Calculated properties

[GGA-PBEsol] Sc2AlN3 [Immm], +2.25% shear strain between [001] and [100]: theoretical bandgap energy = 0.38 eV
[HSE06 momentum matrix elements and transition energies] C in Al7Ga29N36: radiative electron capture rate constant = 0.553 10⁻¹³ cm³/s
[GGA-PBEsol] CaGaGeH [P3m1]: arithmetic mean of the Voigt and Reuss shear moduli = 43.00 GPa, Young's modulus E in the Hill approximation = 102.7 GPa, elastic stiffness coefficient c11 = 150.2 GPa, elastic stiffness coefficient c12 = 41.49 GPa, elastic stiffness coefficient c13 = 22.41 GPa, elastic stiffness coefficient c33 = 70.49 GPa
[HSE] Y2Mg7S10 [C2/m, #12]: theoretical direct gap Eg^dir = 3.40 eV, formation energy with respect to competing phases = 29 meV/atom
[PET-OMAD-S (machine-learned potential)] TaPd2 [Immm, #71]: arithmetic mean of the Voigt and Reuss shear moduli = 78.95 GPa, Young's modulus E in the Hill approximation = 211.1 GPa, VRH Poisson's ratio = 0.337, polycrystalline longitudinal elastic wave velocity vl = 4.743 km/s, polycrystalline shear wave velocity = 2.353 km/s, elastic-constant Debye temperature TD = 316.8 K
[GGA-PBE] KNbF6 [Cmcm]: theoretical direct gap Eg^dir = 5.61 eV
[GGA-PBEsol] FeB-type titanium monosilicide [Pnma, #62]: E_f = -0.86 eV per atom; vs experimental value: formation enthalpy -39.2 kcal/mol (298 K)
[DFT-LDA] Rb4I3F [Pm-3m, #221]: average high-frequency dielectric constant = 2.780, n∞ (orientational average) = 1.667, extraordinary minus ordinary refractive index = 0.000
[GGA-PBEsol] NaGeAsO5 [C2/c, #15]: net spin moment = 0.00 Bohr magnetons per atom
[PET-OMat-S (machine-learned potential)] TaRuRhAl [P4mm, #99]: minimum optical phonon frequency ω_min at the Γ point (imaginary modes negative) = 117.5 cm⁻¹
[r²SCAN] SrFe2O4 [Ama2, #40]: calculated density = 4.16 g cm⁻³, cohesive energy = 5.35 eV per atom
[GGA-PBEsol] rock-salt scandium(III) nitride, (001)-plane biaxial strain: +1.5%: minimum optical phonon frequency ω_min at the Γ point (imaginary modes negative) = 252.6 cm⁻¹